Computed values

formula & method & relative energy (starting structure = 0) [eV] \\
\hline
HfO2: polar orthorhombic HfO2 with 1 N, 1 Y and 1 H added, and 1 Hf and 1 O removed, in charge state −1, structure 26fbb9 & r2SCAN meta-GGA & -0.91 \\
Si: the Si(001) surface with 2 O and 4 H added, and 2 Si removed, structure ef62c2 & r2SCAN meta-GGA & -6.44 \\